compound	space group	case	functional	remark	result	expt.
orthorhombic Ru₅Si₃(100) deposited on rhombohedral alumina(0001)	-	-	r2SCAN+rVV10	this method failed a lab check: work of separation	work of separation 1.95 J/m²	-
AgCsI₂	I4/mcm	-	r2SCAN+rVV10 shifted to the HSE06 gap	-	onset of direct absorption at 1 per μm 3.80 eV; calculated onset above band gap 0.05 eV; onset of direct absorption at 10 per μm 4.57 eV; direct absorption at 589 nm 0.00 per μm; efficiency of an ideal solar cell 0.5 μm thick by direct absorption 0.3 %	-
UNaKBr₆	P3̄1c	-	r2SCAN+U	-	nearest neighbours (U–Br) 2.80 Å; nearest neighbours (Na–Br) 2.97 Å; nearest neighbours (K–Br) 3.30 Å	-
ceria (cerium(IV) oxide)	Fm3̄m	point defect Zr_Ce	r2SCAN with HSE06 band edges	-	unpaired electrons (charge +4) 0.00; unpaired electrons (charge +3) 1; unpaired electrons (charge +2) 0.00; unpaired electrons (charge 0) 0.00	-
ZnSe (zinc monoselenide)	R3m	(112̄0) surface, 10.0-Å-thick slab	HSE06	-	surface electron affinity 3.47 eV	ZnSe (cubic, F-43m): surface electron affinity = 4.09 eV
tetragonal Mn2B	I4/mcm	-	vdW-DF2	-	spin moment of Mn 1.44 μB; spin moment of B 0.00 μB	-
AlGaMgTe₄	I4̄	electrons	HSE06 + spin-orbit coupling	-	Seebeck coefficient at 600 K (doping 1e+18 per cm³) -458 μV/K; Seebeck coefficient at 600 K (doping 1e+19 per cm³) -266 μV/K; Seebeck coefficient at 600 K (doping 1e+20 per cm³) -114 μV/K; Seebeck coefficient at 600 K (doping 1e+21 per cm³) -64 μV/K	-
Cu₇Pd₆Ni	R3̄	double counting: fixed, bands: r2scan, kelvin: 600	r2SCAN+DMFT at 600 K with a fixed double counting	-	magnetic ions' share of the states at the poorer edge of the gap by DMFT, taken as 0 if there is no gap or a wide band sets it 0.00 %	-
CeCo2Al8	Pbam	-	r²SCAN	-	electrons per atom (filled shells, Ce 5d) 2.5; band centre from the Fermi level (filled shells, Ce 5d) -2.98 eV; electrons per atom (filled shells, Ce 4f) 1.2; band centre from the Fermi level (filled shells, Ce 4f) -0.45 eV; electrons per atom (filled shells, Co 3d) 8.1; band centre from the Fermi level (filled shells, Co 3d) -2.17 eV	-
Al₃P₂As	C222	P = 4.5 GPa	PBEsol	-	lowest optical phonon at the zone centre (negative if imaginary) 92.27 cm⁻¹; mean lattice thermal conductivity at 300 K 34.17 W/(m K); mean lattice thermal conductivity at 300 K with a single isotope of each element 34.17 W/(m K)	-
In₃AuPd₂Sc₃	P6̄2m	-	r²SCAN	-	shear modulus 43.7 GPa; Young's modulus 115 GPa; Poisson ratio 0.32; density 8.33 g/cm³; hydrostatic bulk modulus 102 GPa; universal anisotropy index 0.34	-
Ni₆Ti₇	R3̄m	-	PET-OMat-S (machine-learned potential)	-	volume 13.7 Å³ per atom	-
CeLa₂Si₂	P4/mbm	-	r²SCAN	-	electrons per atom (filled shells, Ce 4f) 1.1; band centre from the Fermi level (filled shells, Ce 4f) -0.37 eV; electrons per atom (filled shells, Si 3p) 2.9; band centre from the Fermi level (filled shells, Si 3p) -1.97 eV	-
CoFe₂Mn	I4/mmm	-	r²SCAN	-	log moment slope with log volume 0.82; hydrostatic bulk modulus 152 GPa	-
MgCr₃S₆O₂₄	R3	-	r2SCAN+U shifted to the HSE06 gap	-	refractive index at 589 nm (across c) 1.35; refractive index at 589 nm (along c) 1.11	-
amorphous Zn48In39Sn13 oxide	-	-	r2SCAN+rVV10	a learned potential made the glass	density 6.418 g/cm³; Young's modulus 109.317 GPa; mean coordination of the cations 5.016; mean bond length 2.076 Å; formation energy -1.687 eV/atom	-
YSc2Al6	P6/mmm	(10-10) surface, 13.4 Å film	PBEsol	-	density of states within about 0.2 eV of the Fermi level 0.553 states/eV per atom	-
RhBi₇Br₈	P2₁/c	point defect Hᵢ	r2SCAN+rVV10, against HSE06's band edges	-	defect's deepest level, from the nearer band edge 0.63 eV; defect's donor level, below the conduction-band bottom 0.63 eV; defect's acceptor level, above the valence-band top 0.68 eV; formation energy of interstitial H⁺ at the valence-band top 0.56 eV	-
MoTa₄	R3̄m	-	PET-OMat-S (machine-learned potential)	-	shear modulus (Hill average) 47.09 GPa; Young's modulus (Hill average) 130.9 GPa; elastic constant C11 254.5 GPa; elastic constant C12 170.2 GPa; elastic constant C13 164.3 GPa; elastic constant C33 274.2 GPa	-
ZnAg₂I₃Br	Pmn2₁	-	r2SCAN+rVV10	-	field gradient Vzz (Br) 18.5 ×10²¹ V/m²; field gradient's asymmetry (Br) 0.72; quadrupole coupling size (Br) 138 MHz; highest NQR line (Br) 74.9 MHz	-
BiTl₂KCl₆	R3	-	r2SCAN+rVV10 shifted to the HSE06 gap	-	refractive index at 589 nm (across c) 1.98; refractive index at 589 nm (along c) 1.95	-
CrNaKO₄	P3m1	-	r2SCAN shifted to the HSE06 gap	-	refractive index at 589 nm (across c) 1.90; refractive index at 589 nm (along c) 1.94	-
La₄Ba₃O₉	R32	-	r²SCAN	-	lowest optical phonon at the zone centre (negative if imaginary) -31.53 cm⁻¹; mean electronic relative permittivity 3.971; long-wavelength refractive index (mean over directions) 1.993; birefringence (extraordinary less ordinary index) -0.014	-
SnGa₂Te₄	I422	-	r2SCAN+rVV10	-	density 5.90 g/cm³; energy above competing phases 60 meV/atom; cohesive energy 3.07 eV/atom	-
C₃H₁₂NNaO₈P₂	P1̄	holes	HSE06 + spin-orbit coupling	The holes are so heavy that they may hop rather than move in bands, which the calculation assumes	Seebeck coefficient at 300 K (doping 1e+18 per cm³) 709 μV/K; Seebeck coefficient at 300 K (doping 1e+19 per cm³) 510 μV/K; Seebeck coefficient at 300 K (doping 1e+20 per cm³) 311 μV/K; Seebeck coefficient at 300 K (doping 1e+21 per cm³) 104 μV/K	-
Pd₆NbCa	P4/mmm	-	r²SCAN	metallic, and in good metals electrons carry most of the heat	bulk over shear modulus 2.10; longitudinal sound speed 4.91 km/s; transverse sound speed 2.65 km/s; mean sound speed 2.96 km/s; Debye temperature 348 K; minimum lattice thermal conductivity 0.89 W/(m K)	-
RuVAs	F4̄3m	point defect N_As	r2SCAN with HSE06 band edges	further charges may be stable	zero phonon line (electron capture at charge +2) 0.86 eV; relaxation energy (electron capture at charge +2) 0.13 eV; mean phonon energy (electron capture at charge +2) 26 meV; lower bound on the Huang Rhys factor (electron capture at charge +2) 5.1; classical barrier to nonradiative capture (electron capture at charge +2) 0.97 eV; emission peak if radiative (electron capture at charge +2) 0.72 eV	-
rhombohedral tetraboron carbide	-	(101̄1) surface, a half-occupied layer of B termination above B and 2 B	r²SCAN	-	work function 5.14 eV	-
ScYBa₂S₅	Cmc2₁	holes	r2SCAN + spin-orbit coupling	-	Seebeck coefficient at 900 K (doping 1e+18 per cm³) 666 μV/K; Seebeck coefficient at 900 K (doping 1e+19 per cm³) 468 μV/K; Seebeck coefficient at 900 K (doping 1e+20 per cm³) 275 μV/K; Seebeck coefficient at 900 K (doping 1e+21 per cm³) 114 μV/K	-
R-Nb2O5	C2/m	-	PBEsol	-	hole mass (harmonic mean over directions) 1.933 m_e	-
ZnCdMg₂S₄	I4̄2m	electrons	r2SCAN + spin-orbit coupling	-	highest power factor over relaxation time (300 K) 2.0 ×10¹⁰ W/(m K² s); highest power factor over relaxation time (600 K) 5.4 ×10¹⁰ W/(m K² s); highest power factor over relaxation time (900 K) 9.7 ×10¹⁰ W/(m K² s)	-
Cu₂Ni₃Sc	P6/mmm	-	r²SCAN	-	electrons per atom (filled shells, Sc 3d) 1.8; band centre from the Fermi level (filled shells, Sc 3d) -2.62 eV; electrons per atom (filled shells, Ni 3d) 8.9; band centre from the Fermi level (filled shells, Ni 3d) -1.80 eV; electrons per atom (filled shells, Cu 3d) 9.7; band centre from the Fermi level (filled shells, Cu 3d) -3.51 eV	-